Computed values

Calculations on a native gallium interstitial in chalcopyrite copper gallium telluride with r2SCAN+rVV10 with HSE06 band edges yield a ZPL (h⁺ capture at q = 0) of 1.24 eV, a Franck–Condon relaxation energy on hole trapping by the 0 charge state of 0.22 eV, a ⟨ħω⟩ (h⁺ capture, initial q = 0) of 14 meV, a lower-bound estimate of the Huang–Rhys parameter S for hole trapping in charge state 0 of 16.1, a classical hole capture barrier from the configuration coordinate diagram (initial charge 0) of 1.16 eV and a peak emission energy E_em for hole capture at charge 0 (if radiative) of 1.02 eV.
Calculations on sulfur-site chlorine in P2TeS6 (R3, no. 146) (9b position, fractional coordinates -0.01, 0.31, 0.97) with r2SCAN+rVV10 with HSE06 band edges yield a ZPL (h⁺ capture at q = 0) of 1.09 eV, a Franck–Condon relaxation energy on hole trapping by the 0 charge state of 0.80 eV, a ⟨ħω⟩ (h⁺ capture, initial q = 0) of 23 meV, a lower-bound estimate of the Huang–Rhys parameter S for hole trapping in charge state 0 of 35.0 and a classical hole capture barrier from the configuration coordinate diagram (initial charge 0) of 0.03 eV.
Calculations on Ge on Zr's site in monoclinic ZrO2 (P21/c) with r2SCAN with HSE06 band edges (remark: further charges may be stable) yield a ZPL (h⁺ capture at q = -2) of 3.51 eV, a Franck–Condon relaxation energy on hole trapping by the -2 charge state of 0.93 eV, a ⟨ħω⟩ (h⁺ capture, initial q = -2) of 66 meV, a lower-bound estimate of the Huang–Rhys parameter S for hole trapping in charge state -2 of 14.1, a classical hole capture barrier from the configuration coordinate diagram (initial charge -2) of 1.79 eV and a peak emission energy E_em for hole capture at charge -2 (if radiative) of 2.58 eV.
Calculations on Cl on O's site in β-K2CO3 (C2/c) (site 8f at 0.17 0.4 0.69) with r2SCAN with HSE06 band edges yield a zero-phonon line for electron capture in charge state +1 of 3.08 eV and a classical activation energy for non-radiative electron capture by a centre of charge +1 of 0.00 eV.
With r2SCAN+rVV10 with HSE06 band edges, we obtain for tungsten-site thulium in 2H-tungsten disulphide (P6_3/mmc, no. 194) (remark: further charges may be stable) a zero-phonon line for electron capture in charge state 0 of 1.44 eV, a lattice relaxation energy for electron capture by the 0 charge state of 0.01 eV, a luminescence peak if a centre of charge 0 captures an electron radiatively of 1.43 eV and a PL band width W(300 K) for electron capture by the 0 state of 0.07 eV.
Calculations on a fluorine vacancy in cesium hexafluorobismuthate (R-3, no. 148) with r2SCAN with HSE06 band edges yield a ZPL (h⁺ capture at q = 0) of 2.91 eV, a Franck–Condon relaxation energy on hole trapping by the 0 charge state of 1.36 eV, a ⟨ħω⟩ (h⁺ capture, initial q = 0) of 41 meV, a classical hole capture barrier from the configuration coordinate diagram (initial charge 0) of 0.44 eV, a peak emission energy E_em for hole capture at charge 0 (if radiative) of 1.55 eV and a PL band width W(300 K) for hole capture by the 0 state of 0.68 eV.
With r2SCAN with HSE06 band edges, we obtain for magnesium-site manganese in magnesium sulphide (F-43m, no. 216) a zero-phonon line for electron capture in charge state +1 of 3.81 eV, a lattice relaxation energy for electron capture by the +1 charge state of 0.55 eV, an average phonon energy for electron capture in charge state +1 of 40 meV and a luminescence peak if a centre of charge +1 captures an electron radiatively of 3.26 eV.
Calculations on silicon-site phosphorus in orthorhombic silicon diselenide (Ibam, no. 72) with r2SCAN+rVV10 with HSE06 band edges yield a zero-phonon line for electron capture in charge state +1 of 1.34 eV, a lattice relaxation energy for electron capture by the +1 charge state of 0.39 eV, an average phonon energy for electron capture in charge state +1 of 29 meV, a lower bound to the Huang-Rhys S factor for electron capture at a centre in charge state +1 of 13.6, a classical activation energy for non-radiative electron capture by a centre of charge +1 of 0.57 eV and a luminescence peak if a centre of charge +1 captures an electron radiatively of 0.94 eV.
Calculations on nitrogen-site oxygen in Si2(CN2)N2 (Aea2, no. 41) (8b position, fractional coordinates 0.03, 0.09, 0.06) with r2SCAN with HSE06 band edges yield a zero-phonon line for electron capture in charge state +1 of 3.09 eV and a classical activation energy for non-radiative electron capture by a centre of charge +1 of 0.02 eV.
Calculations on yttrium-site calcium in cubic yttrium(III) oxide (Ia-3, no. 206) (8a position with (x, y, z) = (0, 0, 0)) with r2SCAN with HSE06 band edges (remark: further charges may be stable) yield a zero-phonon line for electron capture in charge state 0 of 4.65 eV, a lattice relaxation energy for electron capture by the 0 charge state of 1.05 eV, an average phonon energy for electron capture in charge state 0 of 49 meV, a lower bound to the Huang-Rhys S factor for electron capture at a centre in charge state 0 of 21.4, a classical activation energy for non-radiative electron capture by a centre of charge 0 of 3.08 eV and a luminescence peak if a centre of charge 0 captures an electron radiatively of 3.60 eV.
With r2SCAN with HSE06 band edges, we obtain for Sn on Sr's site in Ruddlesden-Popper Sr2SnO4 (I4/mmm) (remark: further charges may be stable) a ZPL (h⁺ capture at q = +1) of 2.67 eV, a Franck–Condon relaxation energy on hole trapping by the +1 charge state of 1.34 eV, a ⟨ħω⟩ (h⁺ capture, initial q = +1) of 46 meV, a lower-bound estimate of the Huang–Rhys parameter S for hole trapping in charge state +1 of 29.0, a classical hole capture barrier from the configuration coordinate diagram (initial charge +1) of 0.33 eV and a peak emission energy E_em for hole capture at charge +1 (if radiative) of 1.33 eV.
With r2SCAN with HSE06 band edges, we obtain for zirconium-site aluminum in tetragonal perovskite strontium zirconium oxide (remark: The perfect crystal gains by a distortion that a defect or a carrier set off in another calculation, so it is probably unstable at 0 K, and these numbers are for the undistorted form) a zero-phonon line for electron capture in charge state 0 of 4.02 eV, a lattice relaxation energy for electron capture by the 0 charge state of 1.22 eV, an average phonon energy for electron capture in charge state 0 of 55 meV, a lower bound to the Huang-Rhys S factor for electron capture at a centre in charge state 0 of 22.2, a classical activation energy for non-radiative electron capture by a centre of charge 0 of 1.60 eV and a luminescence peak if a centre of charge 0 captures an electron radiatively of 2.80 eV.
Calculations on zinc-site cobalt in Zn2AlO2N (Cmc2_1, no. 36) with r2SCAN with HSE06 band edges (remark: further charges may be stable) yield a zero-phonon line for electron capture in charge state +1 of 2.03 eV, a lattice relaxation energy for electron capture by the +1 charge state of 0.71 eV, an average phonon energy for electron capture in charge state +1 of 74 meV, a lower bound to the Huang-Rhys S factor for electron capture at a centre in charge state +1 of 9.7, a classical activation energy for non-radiative electron capture by a centre of charge +1 of 0.61 eV and a luminescence peak if a centre of charge +1 captures an electron radiatively of 1.31 eV.
With r2SCAN with HSE06 band edges, we obtain for titanium-site aluminum in Ga4TiO8 (C2/m, no. 12) (remark: further charges may be stable) a zero-phonon line for electron capture in charge state 0 of 2.89 eV, a lattice relaxation energy for electron capture by the 0 charge state of 1.16 eV, an average phonon energy for electron capture in charge state 0 of 59 meV, a lower bound to the Huang-Rhys S factor for electron capture at a centre in charge state 0 of 19.7, a classical activation energy for non-radiative electron capture by a centre of charge 0 of 0.65 eV and a luminescence peak if a centre of charge 0 captures an electron radiatively of 1.73 eV.
With r2SCAN with HSE06 band edges, we obtain for oxygen-site chlorine in bismuth selenite (P2_1/c, no. 14) (Wyck. 4e, frac. coords [0.06, 0.05, 0.43]) a ZPL (h⁺ capture at q = 0) of 2.53 eV, a Franck–Condon relaxation energy on hole trapping by the 0 charge state of 1.28 eV, a ⟨ħω⟩ (h⁺ capture, initial q = 0) of 41 meV, a classical hole capture barrier from the configuration coordinate diagram (initial charge 0) of 0.30 eV, a peak emission energy E_em for hole capture at charge 0 (if radiative) of 1.25 eV and a PL band width W(300 K) for hole capture by the 0 state of 0.66 eV.
With r2SCAN+rVV10 with HSE06 band edges, we obtain for selenium-site antimony in barium triselenide (P-42_1m, no. 113) (Wyckoff 2c, x = 0, y = 0.5, z = 0.17) a zero-phonon line for electron capture in charge state 0 of 1.02 eV, a lattice relaxation energy for electron capture by the 0 charge state of 0.41 eV, an average phonon energy for electron capture in charge state 0 of 14 meV, a lower bound to the Huang-Rhys S factor for electron capture at a centre in charge state 0 of 28.8, a classical activation energy for non-radiative electron capture by a centre of charge 0 of 0.23 eV and a luminescence peak if a centre of charge 0 captures an electron radiatively of 0.61 eV.
With r2SCAN with HSE06 band edges, we obtain for beryllium-site gallium in beta-beryllia a ZPL (h⁺ capture at q = -1) of 6.45 eV, a Franck–Condon relaxation energy on hole trapping by the -1 charge state of 2.03 eV, a ⟨ħω⟩ (h⁺ capture, initial q = -1) of 79 meV, a lower-bound estimate of the Huang–Rhys parameter S for hole trapping in charge state -1 of 25.7, a classical hole capture barrier from the configuration coordinate diagram (initial charge -1) of 2.39 eV and a peak emission energy E_em for hole capture at charge -1 (if radiative) of 4.41 eV.
With r2SCAN with HSE06 band edges, we obtain for indium-site magnesium in calcium indate (Fd-3m, no. 227) (remark: further charges may be stable) a zero-phonon line for electron capture in charge state 0 of 2.37 eV, a lattice relaxation energy for electron capture by the 0 charge state of 1.00 eV, an average phonon energy for electron capture in charge state 0 of 53 meV, a lower bound to the Huang-Rhys S factor for electron capture at a centre in charge state 0 of 18.7, a classical activation energy for non-radiative electron capture by a centre of charge 0 of 0.47 eV and a luminescence peak if a centre of charge 0 captures an electron radiatively of 1.37 eV.
With r2SCAN with HSE06 band edges, we obtain for a calcium vacancy in tricalcium tungstate (R-3, no. 148) a zero-phonon line for electron capture in charge state -1 of 2.94 eV, a lattice relaxation energy for electron capture by the -1 charge state of 1.45 eV, an average phonon energy for electron capture in charge state -1 of 55 meV, a lower bound to the Huang-Rhys S factor for electron capture at a centre in charge state -1 of 26.5, a classical activation energy for non-radiative electron capture by a centre of charge -1 of 0.38 eV and a luminescence peak if a centre of charge -1 captures an electron radiatively of 1.49 eV.
With r2SCAN with HSE06 band edges, we obtain for sulfur-site bromine in KPt2S3 (R-3m, no. 166) a ZPL (h⁺ capture at q = 0) of 1.20 eV, a Franck–Condon relaxation energy on hole trapping by the 0 charge state of 0.49 eV, a ⟨ħω⟩ (h⁺ capture, initial q = 0) of 23 meV, a lower-bound estimate of the Huang–Rhys parameter S for hole trapping in charge state 0 of 21.7, a classical hole capture barrier from the configuration coordinate diagram (initial charge 0) of 0.25 eV and a peak emission energy E_em for hole capture at charge 0 (if radiative) of 0.71 eV.
Calculations on C on O's site in Nb9O21(PO4) (I-4) (site 8g at 0.05 0.12 -0.0) with r2SCAN with HSE06 band edges (remark: By its imaginary polar vibration the perfect crystal would distort at 0 K, and these numbers are for the undistorted form) yield a ZPL (h⁺ capture at q = +2) of 2.55 eV, a Franck–Condon relaxation energy on hole trapping by the +2 charge state of 1.12 eV, a peak emission energy E_em for hole capture at charge +2 (if radiative) of 1.43 eV and a PL band width W(300 K) for hole capture by the +2 state of 0.76 eV.
Calculations on a native oxygen interstitial in monoclinic aluminium niobate with r2SCAN with HSE06 band edges yield a ZPL (h⁺ capture at q = -1) of 2.37 eV and a Franck–Condon relaxation energy on hole trapping by the -1 charge state of 2.09 eV.
Calculations on N on Se's site in LiGeSe2 (P-1) (site 2i at 0.29 0.78 0.4) with r2SCAN with HSE06 band edges (remark: further charges may be stable) yield a zero-phonon line for electron capture in charge state 0 of 1.26 eV, a lattice relaxation energy for electron capture by the 0 charge state of 0.91 eV, an average phonon energy for electron capture in charge state 0 of 25 meV, a lower bound to the Huang-Rhys S factor for electron capture at a centre in charge state 0 of 37.1 and a classical activation energy for non-radiative electron capture by a centre of charge 0 of 0.03 eV.
Calculations on selenium-site arsenic in Ba2B4Se13 (P2_1/c, no. 14) (Wyck. 4e, frac. coords [0.04, 0.15, 0.84]) with r2SCAN with HSE06 band edges yield a zero-phonon line for electron capture in charge state 0 of 1.52 eV, a lattice relaxation energy for electron capture by the 0 charge state of 0.62 eV, an average phonon energy for electron capture in charge state 0 of 23 meV, a classical activation energy for non-radiative electron capture by a centre of charge 0 of 0.32 eV, a luminescence peak if a centre of charge 0 captures an electron radiatively of 0.90 eV and a PL band width W(300 K) for electron capture by the 0 state of 0.44 eV.